Task: estimate the r²SCAN result for LaCa<sub>4</sub>S<sub>5</sub> (I4/mmm).
Answer: closest Ca–S contact distance 2.83 Å and closest La–S contact distance 2.87 Å